Formula  Symmetry  Method  net magnetic moment μ [μ_B/atom]
YBe₂Ge₂  I4/mmm  DFT (r2SCAN)  0.0